First-principles data

1. Al₅Co₂ (No. 194), Re_Co center (12-fold site), 1 in 8: r²SCAN substitution energy 0.8 eV
2. C₁₄H₆Cl₂F₄N₆ (No. 14): HSE06 calculated Eg (direct) 2.66 eV, calculated electronic band gap Eg with SOC included 2.66 eV
3. Pt₂Nb₅Ta₃ (No. 38): r²SCAN ρ 13.33 g cm⁻³, mean distance to the closest neighbouring atom 2.772 Å, lattice constant a 3.531 Å, b 4.380 Å, c lattice constant 22.52 Å, average distance between Nb and its 14 nearest neighbours 3.046 Å
4. Pd₃KRb₄F₁₂ (No. 229): r²SCAN cell volume per atom 17 Å³/atom
5. ZrSrGe₂O₇ (No. 5): r²SCAN bulk modulus B 113 GPa
6. CdRbSbI₆ (No. 149): r²SCAN+rVV10 ΔE_hull 52 meV per atom, atomisation energy per atom 2.27 eV/atom, ρ 4.47 g cm⁻³, formation energy per atom including spin-orbit coupling -0.730 eV/atom
7. CdCON₂H₄Cl₂ (No. 2), Vac_N center, site 2i at 0.23 0.84 0.42, in equilibrium with the phases into which the crystal would decompose: r²SCAN+rVV10 with HSE06 band edges (remark: further charges may be stable) formation energy with the Fermi level at midgap 1.66 eV
8. TiSrN₂ (No. 129), Al_Ti center: r²SCAN with HSE06 band edges (remark: further charges may be stable) charge-state transition level (0/-) referenced to the VBM 0.50 eV, charge-state transition level (0/-) under the CBM 1.46 eV
9. La₀.₂₅Y₀.₇₅VO₃ (No. 14), chemically disordered alloy: HSE06 calculated E_gap 2.5 eV
10. cubic gallium monoarsenide, Si_As–Ga_As pair: r²SCAN lowest energy found at a separation of 5.67 Å relative to the nearest-neighbor pair (charge state -3) -0.18 eV
11. Pd₂SiGeS₈ (No. 2): PET-OMAD-S+D3(BJ) (machine-learned potential) bulk modulus 57 GPa
12. amorphous Hf₀.₉₅Al₀.₀₅O₀.₇₉N₀.₇₉: r²SCAN+rVV10 (remark: a learned potential made the glass) k_min(300 K) in the Cahill-Pohl model 0.91 W/(m K), high-temperature limit of the Cahill-Pohl minimum thermal conductivity 1.0 W/(m K), longitudinal sound velocity 4.88 km/s, S-wave velocity 2.55 km/s
13. amorphous Si₀.₆Al₀.₄O₁.₀₅₅N₀.₄₉₇: r²SCAN+rVV10 (remark: a learned potential made the glass) phonon heat capacity Cv(100 K) in the harmonic approximation 0.219 kJ/(kg K), phonon heat capacity Cv(150 K) in the harmonic approximation 0.379 kJ/(kg K), phonon heat capacity Cv(200 K) in the harmonic approximation 0.520 kJ/(kg K), phonon heat capacity Cv(250 K) in the harmonic approximation 0.640 kJ/(kg K), phonon heat capacity Cv(300 K) in the harmonic approximation 0.739 kJ/(kg K), phonon heat capacity Cv(400 K) in the harmonic approximation 0.886 kJ/(kg K)
14. ScAgAu2 (Pmmn): r²SCAN DOS at the Fermi level 0.44 per eV per atom
15. ScP₅ (No. 11): r²SCAN (remark: without LO-TO splitting) ω_max(Γ) 511 1/cm
16. Eu₂Te₄O₁₁ (No. 15): r²SCAN magnitude of the Eu spin magnetic moment with spin-orbit coupling 5.93 Bohr magnetons, total spin moment M_spin with spin–orbit coupling (SOC) 11.95 μB per formula unit
17. AlInAs₂(112) [P-4m2] [zincblende (110)]/AlInN₂(100) [Pmc2₁] [wurtzite (11-20)]: r²SCAN+rVV10 with HSE06 band edges hole barrier from AlInAs₂ into AlInN₂ 1.09 eV, electron barrier from AlInN₂ into AlInAs₂ -0.02 eV
18. SnCaLi₂S₄ (No. 121): HSE06 calculated E_gap 3.5 eV
19. BiNiIn2O6 (R3): r²SCAN average spin moment per Ni atom including induced moments 1.19 Bohr magnetons
20. amorphous Si₀.₈₄Sr₀.₁₆O₀.₃₆₄N₀.₉₈₄: r²SCAN+rVV10 (remark: a learned potential made the glass) average Born dynamical charge of nitrogen -2.32 e, average Born dynamical charge of oxygen -2.00 e, average Born dynamical charge of silicon 3.11 e, average Born dynamical charge of strontium 2.54 e
21. Ga₃PdIr₂ (No. 123): r²SCAN DOS at the Fermi level 0.21 per eV per atom
22. Nb4W3Mo2 (P-3m1): PBEsol bulk modulus 249 GPa
23. covellite copper(II) sulphide: HSE06 + spin-orbit coupling undoped electrical conductivity over relaxation time at 300 K 280 ×10¹⁸ per Ω m s, undoped electrical conductivity over relaxation time at 600 K 280 ×10¹⁸ per Ω m s, undoped electrical conductivity over relaxation time at 900 K 280 ×10¹⁸ per Ω m s
24. Sr8MgCu2 (C2/m): r²SCAN DOS at the Fermi level 0.88 per eV per atom